crystal & space group & theory & result \\
\hline
FeSbSe & P21/c & DFT-r2SCAN & volume of the unit cell 215.8 Å³; number of formula units Z 4 \\
Zn₃Se₂Te & Imm2 & PET-MAD-S 1.6 (machine-learned potential) & volume of the unit cell 294.7 Å³; number of formula units Z 2 \\
CdZnSnGeO6 & R3 & DFT-PBEsol & volume of the unit cell (hexagonal axes) 343.4 Å³; number of formula units Z 3; volume per atom 11.45 Å³ \\
CsNaGe₂H₆ & Pm & DFT (LDA) & volume of the unit cell 166.1 Å³; number of atoms in the cell 10; volume per atom 16.61 Å³ \\